DFT results

Compound & Symmetry & Functional & Result \\
\hline
RhScGe & Pnma & r2SCAN & unit cell volume 199.7 Å³; number of formula units Z 4; volume per atom 16.64 Å³ \\
Ga2Ni5Si & I4/mmm & PBEsol & unit cell volume 178.2 Å³; number of atoms in the cell 16 \\
SrSeO4 & P21/c & AM05 & unit cell volume 355.7 Å³; number of atoms in the cell 24; volume per atom 14.82 Å³ \\
OsCrNb4B4 & P4/m & PBEsol & unit cell volume (10 atoms) 114.5 Å³ \\
Ba4HfZrO8 & Cmmm & HSE06 & unit cell volume 466.4 Å³; number of formula units Z 2 \\
Al2B6N5P3 & P3m1 & PBEsol & unit cell volume 147.9 Å³; number of atoms in the cell 16 \\
ordered Hg0.5Zn0.5Te & P63mc & Stillinger-Weber (force field) & unit cell volume (8 atoms) 247.0 Å³ \\
wurtzite CdTe & - & HSE06 & unit cell volume (4 atoms) 141.5 Å³ \\
cubic Laves phase Rh2Sr & - & LDA & unit cell volume 433.0 Å³; number of atoms in the cell 24 \\
Sn10Ni4Yb5 & P4/mbm & r2SCAN & unit cell volume 848.2 Å³; number of atoms in the cell 38; volume per atom 22.32 Å³ \\
AlIn2P3 & I-4m2 & PBEsol & unit cell volume (Z = 2) 287.8 Å³ \\
MnZr3O & Pm-3m & HSE06 & unit cell volume (Z = 1) 88.22 Å³ \\
GaIn2AlAs2Sb2 & Pmm2 & PET-MAD-S 1.6 (machine-learned potential) & unit cell volume 229.2 Å³; number of formula units Z 1 \\
Cu2Al3 & P-3m1 & PBEsol & unit cell volume (5 atoms) 72.60 Å³ \\
V2NiS4 & C2/m & r2SCAN & unit cell volume 225.1 Å³; number of atoms in the cell 14 \\
ordered Zn2In1.5Ga1.5As3Te2 & P1 & r2SCAN+rVV10 & unit cell volume (20 atoms) 527.6 Å³ \\
AlGaSb2 & P3m1 & PBE & unit cell volume 241.0 Å³; number of formula units Z 2 \\
TiNbCo2Cu & Ama2 & r2SCAN+rVV10 & unit cell volume 532.1 Å³; number of formula units Z 8 \\
AuPdTe4 & P2/m & r2SCAN & unit cell volume 161.3 Å³; number of formula units Z 1 \\
MnBr2 & P-3m1 & PBEsol & unit cell volume (Z = 1) 80.70 Å³; volume per atom 26.90 Å³ \\
InPt7Pr12 & I4/mcm & r2SCAN & unit cell volume 2177 Å³; number of formula units Z 4; volume per atom 27.21 Å³ \\
ZnAgCu2 & P4/mmm & PET-OMat-S (machine-learned potential) & unit cell volume 55.57 Å³; number of formula units Z 1 \\
Ag4Zn2TiGeSe8 & C2 & r2SCAN & unit cell volume 797.2 Å³; number of formula units Z 2 \\
ZnPd2Y & Pmma & PBEsol & unit cell volume (8 atoms) 146.3 Å³ \\
VW2N3 & P-6m2 & rSCAN & unit cell volume 57.95 Å³; number of atoms in the cell 6 \\
SnIn3Ag2 & Fmm2 & r2SCAN & unit cell volume 543.0 Å³; number of atoms in the cell 24; volume per atom 22.63 Å³ \\
Ca3AlNSb2 & Immm & MS1 & unit cell volume (Z = 2) 329.0 Å³ \\
AlZr3 & P63/mmc & HSE06 & unit cell volume 168.6 Å³; number of atoms in the cell 8; volume per atom 21.07 Å³ \\
GeBi2Te4 & R-3m & rVV10 & unit cell volume (hexagonal axes, Z = 3) 712.2 Å³ \\
AuHf4SiC2 & P-6m2 & PET-MAD-S 1.6 (machine-learned potential) & unit cell volume (Z = 1) 127.3 Å³ \\
Ta2WHfSi4 & Pm & PBE & unit cell volume (Z = 1) 125.0 Å³ \\
Sn2SiGe3 & P3m1 & PET-MAD-S 1.6 (machine-learned potential) & unit cell volume (Z = 1) 158.3 Å³ \\